First-principles data

[r2SCAN] intermetallic LaMg3Ru (P21/m, no. 11): modulus of the ruthenium nuclear quadrupole coupling e²Qq/h = 169 MHz, max. NQR freq. (Ru) = 50.3 MHz
[r2SCAN] L12 Pt3Sn (Pm-3m): g(EF) = 0.30 per eV per atom
[HSE06] amorphous Si33.33O66.67 (at.%), point defect Nb_Si, ⟨…⟩ over sites (remark: this method failed its lab check; a learned potential made the glass; HSE06 spreads holes too much in silica): Hubbard correlation energy U_eff of the center with charge 0 = 2.13 eV
[r2SCAN] Mg5Pd2Ga5 (C2/m), (20-1) surface (remark: perhaps lowered by a distortion): surface formation energy = 0.79 J m-2
[r²SCAN+rVV10] CsC6HO4Cl2·2H2O (P21/c, no. 14): calculated direct gap Eg^dir = 1.30 eV
[r2SCAN] YScIr4 (F-43m): unscreened free-electron (Drude) plasma energy = 2.73 eV, lowest plasmon energy ħω_pl = 14.88 eV, Q_LSP (−ε′/ε″) at 633 nm = 0.12, opaque-surface solar absorptance α_sol = 32 %, T_vis of a 10 nm film = 9 %, interband ε2 averaged over 800–2500 nm = 62
[r²SCAN with HSE06 band edges] Ca4TiN4 (calcium titanium nitride) (P-1, no. 2), point defect Ca_Ti, growth conditions giving the lowest defect formation energy (remark: further charges may be stable): E_form (EF at midgap) = 2.46 eV
[r2SCAN] Nd2S3 (dineodymium trisulfide) (Pnma, no. 62), at 300 kelvin: κph = 2.7 W/m·K, κ_lat without phonon-isotope scattering = 2.7 W/m·K, polycrystalline lattice thermal conductivity (100 nm grain size) = 2.0 W/m·K, lattice thermal diffusivity = 1.7 mm²/s, heat capacity at constant volume (Cv) = 1.61 MJ/(m³ K), specific-heat-weighted anharmonic phonon linewidth in percent of frequency = 2.0; vs measured: thermal conductivity 2.26 W/(m K) (α, 300 K)